Simulation summary

Ag2HgSnTe2S2 (space group C2) by r²SCAN + spin-orbit coupling (remark: The undoped crystal's own electrons and holes change the coefficient by 10 μV/K or more up to 10¹⁸ per cm³ at 300 K, up to 10¹⁹ at 600 K and up to 10²⁰ at 900 K, and the second set's often at heavier doping and lower temperature too. Those values, of which some even have their sign reversed, hang on the gap, and on giving electrons and holes the same relaxation time. r2SCAN usually makes a gap too narrow. HSE06 gives these bands a gap of 0.58 eV) -> relaxation-time-normalized electrical conductivity of the undoped crystal at room temperature 0.036 ×10¹⁸ per Ω m s, relaxation-time-normalized electrical conductivity of the undoped crystal at 600 K 0.51 ×10¹⁸ per Ω m s, relaxation-time-normalized electrical conductivity of the undoped crystal at 900 K 1.6 ×10¹⁸ per Ω m s
BaLaAgTe2Se (space group Cmcm, #63) by r²SCAN + spin-orbit coupling -> relaxation-time-normalized electrical conductivity of the undoped crystal at 600 K 3e-05 ×10¹⁸ per Ω m s, relaxation-time-normalized electrical conductivity of the undoped crystal at 900 K 0.0029 ×10¹⁸ per Ω m s
GaTe (space group R-3m, #166) by HSE06 + spin-orbit coupling -> intrinsic σ/τ along the a axis at 600 K 0.0039 ×10¹⁸ per Ω m s, intrinsic σ/τ along the a axis at 900 K 0.068 ×10¹⁸ per Ω m s, c-axis electrical conductivity per relaxation time σ/τ of the undoped material at 600 K 0.0077 ×10¹⁸ per Ω m s, c-axis electrical conductivity per relaxation time σ/τ of the undoped material at 900 K 0.13 ×10¹⁸ per Ω m s
ScSe2 (space group C2/m) by HSE06 + spin-orbit coupling -> undoped electrical conductivity over relaxation time along the best-conducting direction at 600 K 0.0016 ×10¹⁸ per Ω m s, undoped electrical conductivity over relaxation time along the best-conducting direction at 900 K 0.049 ×10¹⁸ per Ω m s, relaxation-time-normalized conductivity at 600 K (undoped, second-highest principal value) 0.0016 ×10¹⁸ per Ω m s, relaxation-time-normalized conductivity at 900 K (undoped, second-highest principal value) 0.047 ×10¹⁸ per Ω m s, smallest principal value of intrinsic σ/τ at 600 K 0.00037 ×10¹⁸ per Ω m s, smallest principal value of intrinsic σ/τ at 900 K 0.012 ×10¹⁸ per Ω m s
MgCdSn2P4 (space group I-4, #82) by r²SCAN + spin-orbit coupling -> intrinsic σ/τ along the a axis at 900 K 0.0012 ×10¹⁸ per Ω m s, c-axis electrical conductivity per relaxation time σ/τ of the undoped material at 900 K 0.0011 ×10¹⁸ per Ω m s
Cu2CdSnTe3Se (space group Cm, #8) by r²SCAN + spin-orbit coupling (remark: The undoped crystal's own electrons and holes change the coefficient by 10 μV/K or more up to 10¹⁹ per cm³ at 300 K, up to 10²⁰ at 600 K and up to 10²⁰ at 900 K, and the second set's often at heavier doping and lower temperature too. Those values, of which some even have their sign reversed, hang on the gap, and on giving electrons and holes the same relaxation time. r2SCAN usually makes a gap too narrow. HSE06 gives these bands a gap of 0.51 eV) -> relaxation-time-normalized electrical conductivity of the undoped crystal at room temperature 0.51 ×10¹⁸ per Ω m s, relaxation-time-normalized electrical conductivity of the undoped crystal at 600 K 1.9 ×10¹⁸ per Ω m s, relaxation-time-normalized electrical conductivity of the undoped crystal at 900 K 4.0 ×10¹⁸ per Ω m s
BaCaSi (space group Pnma) by HSE06 + spin-orbit coupling -> intrinsic σ/τ along the a axis at 600 K 0.0067 ×10¹⁸ per Ω m s, intrinsic σ/τ along the a axis at 900 K 0.10 ×10¹⁸ per Ω m s, intrinsic electrical conductivity in the b direction divided by the relaxation time at 600 K 0.016 ×10¹⁸ per Ω m s, intrinsic electrical conductivity in the b direction divided by the relaxation time at 900 K 0.25 ×10¹⁸ per Ω m s, c-axis electrical conductivity per relaxation time σ/τ of the undoped material at 600 K 0.0067 ×10¹⁸ per Ω m s, c-axis electrical conductivity per relaxation time σ/τ of the undoped material at 900 K 0.10 ×10¹⁸ per Ω m s
Li2BaMg2Ge2 (space group R-3m, #166) by r²SCAN + spin-orbit coupling (remark: The undoped crystal's own electrons and holes change the coefficient by 10 μV/K or more up to 10²⁰ per cm³ at 300 K, up to 10²⁰ at 600 K and up to 10²⁰ at 900 K, and the second set's often at heavier doping and lower temperature too. Those values, of which some even have their sign reversed, hang on the overlap, and on giving electrons and holes the same relaxation time. r2SCAN can close a real gap. HSE06 gives these bands no gap) -> relaxation-time-normalized electrical conductivity of the undoped crystal at room temperature 9.5 ×10¹⁸ per Ω m s, relaxation-time-normalized electrical conductivity of the undoped crystal at 600 K 14 ×10¹⁸ per Ω m s, relaxation-time-normalized electrical conductivity of the undoped crystal at 900 K 19 ×10¹⁸ per Ω m s
Mg2ZnN2 (space group I4/mmm) by r²SCAN + spin-orbit coupling (remark: The undoped crystal's own electrons and holes change the coefficient by 10 μV/K or more up to 10¹⁸ per cm³ at 600 K and up to 10¹⁹ at 900 K, and the second set's often at heavier doping and lower temperature too. Those values, of which some even have their sign reversed, hang on the gap, and on giving electrons and holes the same relaxation time. r2SCAN usually makes a gap too narrow. HSE06 gives these bands a gap of 1.33 eV) -> relaxation-time-normalized electrical conductivity of the undoped crystal at 600 K 0.018 ×10¹⁸ per Ω m s, relaxation-time-normalized electrical conductivity of the undoped crystal at 900 K 0.33 ×10¹⁸ per Ω m s
ordered GeTe0.5Se0.5 (space group R3m, #160) by HSE06 + spin-orbit coupling -> relaxation-time-normalized electrical conductivity of the undoped crystal at room temperature 0.0099 ×10¹⁸ per Ω m s, relaxation-time-normalized electrical conductivity of the undoped crystal at 600 K 0.47 ×10¹⁸ per Ω m s, relaxation-time-normalized electrical conductivity of the undoped crystal at 900 K 2.1 ×10¹⁸ per Ω m s
Ba2Mg2P3 (space group C2/m, #12) by r²SCAN + spin-orbit coupling (remark: The undoped crystal's own electrons and holes change the coefficient by 10 μV/K or more up to 10¹⁸ per cm³ at 600 K and up to 10¹⁹ at 900 K, and the second set's often at heavier doping and lower temperature too. Those values, of which some even have their sign reversed, hang on the gap, and on giving electrons and holes the same relaxation time. r2SCAN usually makes a gap too narrow. HSE06 gives these bands a gap of 0.94 eV) -> smallest principal value of intrinsic σ/τ at room temperature 7.9e-06 ×10¹⁸ per Ω m s, smallest principal value of intrinsic σ/τ at 600 K 0.0050 ×10¹⁸ per Ω m s, smallest principal value of intrinsic σ/τ at 900 K 0.046 ×10¹⁸ per Ω m s
CdAlSbTe (space group R3m, #160) by HSE06 + spin-orbit coupling -> intrinsic σ/τ along the a axis at 900 K 0.00030 ×10¹⁸ per Ω m s, c-axis electrical conductivity per relaxation time σ/τ of the undoped material at 900 K 0.00018 ×10¹⁸ per Ω m s
MgBeSn2P4 (space group I-4) by HSE06 + spin-orbit coupling -> intrinsic σ/τ along the a axis at 900 K 0.00011 ×10¹⁸ per Ω m s, c-axis electrical conductivity per relaxation time σ/τ of the undoped material at 900 K 6.2e-05 ×10¹⁸ per Ω m s
Pt3Ge (space group I4/mcm, #140) by HSE06 + spin-orbit coupling -> relaxation-time-normalized electrical conductivity of the undoped crystal at room temperature 29 ×10¹⁸ per Ω m s, relaxation-time-normalized electrical conductivity of the undoped crystal at 600 K 38 ×10¹⁸ per Ω m s, relaxation-time-normalized electrical conductivity of the undoped crystal at 900 K 50 ×10¹⁸ per Ω m s
Cu2SnO3 (space group Imm2, #44) by r²SCAN + spin-orbit coupling (remark: The undoped crystal's own electrons and holes change the coefficient by 10 μV/K or more up to 10²¹ per cm³ at 300 K, up to 10²¹ at 600 K and up to 10²¹ at 900 K, and the second set's often at heavier doping and lower temperature too. Those values, of which some even have their sign reversed, hang on the overlap, and on giving electrons and holes the same relaxation time. r2SCAN can close a real gap. HSE06 gives these bands no gap) -> intrinsic σ/τ along the a axis at room temperature 18 ×10¹⁸ per Ω m s, intrinsic σ/τ along the a axis at 600 K 25 ×10¹⁸ per Ω m s, intrinsic σ/τ along the a axis at 900 K 33 ×10¹⁸ per Ω m s, intrinsic electrical conductivity in the b direction divided by the relaxation time at room temperature 12 ×10¹⁸ per Ω m s, intrinsic electrical conductivity in the b direction divided by the relaxation time at 600 K 16 ×10¹⁸ per Ω m s, intrinsic electrical conductivity in the b direction divided by the relaxation time at 900 K 19 ×10¹⁸ per Ω m s
BaAgAuSe2 (space group Cmme, #67) by HSE06 + spin-orbit coupling -> relaxation-time-normalized electrical conductivity of the undoped crystal at 600 K 3.1e-05 ×10¹⁸ per Ω m s, relaxation-time-normalized electrical conductivity of the undoped crystal at 900 K 0.0034 ×10¹⁸ per Ω m s
Sr2Cu2ZnO2Se2 (space group I4/mmm) by r²SCAN + spin-orbit coupling (remark: The undoped crystal's own electrons and holes change the coefficient by 10 μV/K or more up to 10¹⁸ per cm³ at 900 K, and the second set's often at heavier doping and lower temperature too. Those values hang on the gap, and on giving electrons and holes the same relaxation time. r2SCAN usually makes a gap too narrow. HSE06 gives these bands a gap of 1.86 eV) -> relaxation-time-normalized electrical conductivity of the undoped crystal at 600 K 0.00013 ×10¹⁸ per Ω m s, relaxation-time-normalized electrical conductivity of the undoped crystal at 900 K 0.0088 ×10¹⁸ per Ω m s
SrAlGeF (space group P4/nmm, #129) by HSE06 + spin-orbit coupling -> relaxation-time-normalized electrical conductivity of the undoped crystal at room temperature 15 ×10¹⁸ per Ω m s, relaxation-time-normalized electrical conductivity of the undoped crystal at 600 K 21 ×10¹⁸ per Ω m s, relaxation-time-normalized electrical conductivity of the undoped crystal at 900 K 26 ×10¹⁸ per Ω m s
FePSe (space group P21/c, #14) by r²SCAN + spin-orbit coupling (remark: The undoped crystal's own electrons and holes change the coefficient by 10 μV/K or more up to 10¹⁹ per cm³ at 900 K, and the second set's often at heavier doping and lower temperature too. Those values, of which some even have their sign reversed, hang on the gap, and on giving electrons and holes the same relaxation time. r2SCAN usually makes a gap too narrow) -> relaxation-time-normalized electrical conductivity of the undoped crystal at 600 K 0.00025 ×10¹⁸ per Ω m s, relaxation-time-normalized electrical conductivity of the undoped crystal at 900 K 0.018 ×10¹⁸ per Ω m s
CoAsS (space group Pmn21, #31) by HSE06 + spin-orbit coupling -> relaxation-time-normalized electrical conductivity of the undoped crystal at 600 K 0.0027 ×10¹⁸ per Ω m s, relaxation-time-normalized electrical conductivity of the undoped crystal at 900 K 0.070 ×10¹⁸ per Ω m s
NaZn4As3 (space group R-3m, #166) by r²SCAN + spin-orbit coupling (remark: The undoped crystal's own electrons and holes change the coefficient by 10 μV/K or more up to 10¹⁹ per cm³ at 600 K and up to 10²⁰ at 900 K, and the second set's often at heavier doping and lower temperature too. Those values, of which some even have their sign reversed, hang on the gap, and on giving electrons and holes the same relaxation time. r2SCAN usually makes a gap too narrow. HSE06 gives these bands a gap of 0.66 eV) -> relaxation-time-normalized electrical conductivity of the undoped crystal at room temperature 0.0074 ×10¹⁸ per Ω m s, relaxation-time-normalized electrical conductivity of the undoped crystal at 600 K 0.41 ×10¹⁸ per Ω m s, relaxation-time-normalized electrical conductivity of the undoped crystal at 900 K 2.1 ×10¹⁸ per Ω m s
FeSi-type OsSi by r²SCAN + spin-orbit coupling (remark: The undoped crystal's own electrons and holes change the coefficient by 10 μV/K or more up to 10¹⁸ per cm³ at 300 K, up to 10²⁰ at 600 K and up to 10²⁰ at 900 K, and the second set's often at heavier doping and lower temperature too. Those values hang on the gap, and on giving electrons and holes the same relaxation time. HSE06 gives these bands a gap of 0.77 eV) -> relaxation-time-normalized electrical conductivity of the undoped crystal at room temperature 0.019 ×10¹⁸ per Ω m s, relaxation-time-normalized electrical conductivity of the undoped crystal at 600 K 0.87 ×10¹⁸ per Ω m s, relaxation-time-normalized electrical conductivity of the undoped crystal at 900 K 3.7 ×10¹⁸ per Ω m s
Bi2S3 (space group R-3m, #166) by r²SCAN + spin-orbit coupling (remark: The undoped crystal's own electrons and holes change the coefficient by 10 μV/K or more up to 10¹⁹ per cm³ at 600 K and up to 10²⁰ at 900 K, and the second set's often at heavier doping and lower temperature too. Those values, of which some even have their sign reversed, hang on the gap, and on giving electrons and holes the same relaxation time. r2SCAN usually makes a gap too narrow. HSE06 gives these bands a gap of 0.61 eV) -> relaxation-time-normalized electrical conductivity of the undoped crystal at room temperature 0.00066 ×10¹⁸ per Ω m s, relaxation-time-normalized electrical conductivity of the undoped crystal at 600 K 0.10 ×10¹⁸ per Ω m s, relaxation-time-normalized electrical conductivity of the undoped crystal at 900 K 0.75 ×10¹⁸ per Ω m s
CuAu-I-type GaSb0.5As0.5 by r²SCAN + spin-orbit coupling (remark: The undoped crystal's own electrons and holes change the coefficient by 10 μV/K or more up to 10¹⁹ per cm³ at 600 K and up to 10¹⁹ at 900 K, and the second set's often at heavier doping and lower temperature too. Those values, of which some even have their sign reversed, hang on the gap, and on giving electrons and holes the same relaxation time. r2SCAN usually makes a gap too narrow. HSE06 gives these bands a gap of 0.47 eV) -> relaxation-time-normalized electrical conductivity of the undoped crystal at room temperature 0.030 ×10¹⁸ per Ω m s, relaxation-time-normalized electrical conductivity of the undoped crystal at 600 K 0.37 ×10¹⁸ per Ω m s, relaxation-time-normalized electrical conductivity of the undoped crystal at 900 K 1.3 ×10¹⁸ per Ω m s
SrAg2SiSe4 (space group I222, #23) by r²SCAN + spin-orbit coupling (remark: The undoped crystal's own electrons and holes change the coefficient by 10 μV/K or more up to 10¹⁸ per cm³ at 900 K, and the second set's often at heavier doping and lower temperature too. Those values hang on the gap, and on giving electrons and holes the same relaxation time. r2SCAN usually makes a gap too narrow. HSE06 gives these bands a gap of 0.97 eV) -> relaxation-time-normalized electrical conductivity of the undoped crystal at room temperature 2.5e-05 ×10¹⁸ per Ω m s, relaxation-time-normalized electrical conductivity of the undoped crystal at 600 K 0.013 ×10¹⁸ per Ω m s, relaxation-time-normalized electrical conductivity of the undoped crystal at 900 K 0.13 ×10¹⁸ per Ω m s
Ag2Se (space group Pnma, #62) by r²SCAN + spin-orbit coupling (remark: The undoped crystal's own electrons and holes change the coefficient by 10 μV/K or more up to 10¹⁹ per cm³ at 300 K, up to 10²⁰ at 600 K and up to 10²⁰ at 900 K, and the second set's often at heavier doping and lower temperature too. Those values hang on the gap, and on giving electrons and holes the same relaxation time. r2SCAN usually makes a gap too narrow. HSE06 gives these bands a gap of 0.28 eV) -> c-axis electrical conductivity per relaxation time σ/τ of the undoped material at room temperature 1.2 ×10¹⁸ per Ω m s, c-axis electrical conductivity per relaxation time σ/τ of the undoped material at 600 K 4.9 ×10¹⁸ per Ω m s, c-axis electrical conductivity per relaxation time σ/τ of the undoped material at 900 K 9.5 ×10¹⁸ per Ω m s
CaBi2O5 (space group Cmcm, #63) by r²SCAN + spin-orbit coupling (remark: The undoped crystal's own electrons and holes change the coefficient by 10 μV/K or more up to 10²¹ per cm³ at 300 K, up to 10²¹ at 600 K and up to 10²¹ at 900 K, and the second set's often at heavier doping and lower temperature too. Those values, of which some even have their sign reversed, hang on the overlap, and on giving electrons and holes the same relaxation time. r2SCAN can close a real gap. HSE06 gives these bands no gap) -> relaxation-time-normalized electrical conductivity of the undoped crystal at room temperature 180 ×10¹⁸ per Ω m s, relaxation-time-normalized electrical conductivity of the undoped crystal at 600 K 170 ×10¹⁸ per Ω m s, relaxation-time-normalized electrical conductivity of the undoped crystal at 900 K 170 ×10¹⁸ per Ω m s
AgCuAl2Se4 (space group I-42m, #121) by HSE06 + spin-orbit coupling -> intrinsic σ/τ along the a axis at 900 K 0.00016 ×10¹⁸ per Ω m s, c-axis electrical conductivity per relaxation time σ/τ of the undoped material at 900 K 0.00012 ×10¹⁸ per Ω m s
Ba2ZrSe2S2 (space group I4/mmm, #139) by r²SCAN + spin-orbit coupling (remark: The undoped crystal's own electrons and holes change the coefficient by 10 μV/K or more up to 10¹⁸ per cm³ at 600 K and up to 10¹⁹ at 900 K, and the second set's often at heavier doping and lower temperature too. Those values, of which some even have their sign reversed, hang on the gap, and on giving electrons and holes the same relaxation time. r2SCAN usually makes a gap too narrow. HSE06 gives these bands a gap of 1.03 eV) -> intrinsic σ/τ along the a axis at room temperature 1.2e-05 ×10¹⁸ per Ω m s, intrinsic σ/τ along the a axis at 600 K 0.022 ×10¹⁸ per Ω m s, intrinsic σ/τ along the a axis at 900 K 0.36 ×10¹⁸ per Ω m s, c-axis electrical conductivity per relaxation time σ/τ of the undoped material at room temperature 5.5e-06 ×10¹⁸ per Ω m s, c-axis electrical conductivity per relaxation time σ/τ of the undoped material at 600 K 0.0067 ×10¹⁸ per Ω m s, c-axis electrical conductivity per relaxation time σ/τ of the undoped material at 900 K 0.077 ×10¹⁸ per Ω m s
GeSiSe3 (space group C2/m, #12) by r²SCAN + spin-orbit coupling (remark: The undoped crystal's own electrons and holes change the coefficient by 10 μV/K or more up to 10¹⁸ per cm³ at 900 K, and the second set's often at heavier doping and lower temperature too. Those values hang on the gap, and on giving electrons and holes the same relaxation time. r2SCAN usually makes a gap too narrow. HSE06 gives these bands a gap of 1.55 eV) -> relaxation-time-normalized electrical conductivity of the undoped crystal at 600 K 0.00022 ×10¹⁸ per Ω m s, relaxation-time-normalized electrical conductivity of the undoped crystal at 900 K 0.012 ×10¹⁸ per Ω m s
BaCu2P4 (space group Fddd, #70) by HSE06 + spin-orbit coupling -> relaxation-time-normalized electrical conductivity of the undoped crystal at room temperature 13 ×10¹⁸ per Ω m s, relaxation-time-normalized electrical conductivity of the undoped crystal at 600 K 15 ×10¹⁸ per Ω m s, relaxation-time-normalized electrical conductivity of the undoped crystal at 900 K 18 ×10¹⁸ per Ω m s
SrCa2Te3 (space group P-3m1, #164) by r²SCAN + spin-orbit coupling -> intrinsic σ/τ along the a axis at 900 K 0.00022 ×10¹⁸ per Ω m s, c-axis electrical conductivity per relaxation time σ/τ of the undoped material at 900 K 0.00022 ×10¹⁸ per Ω m s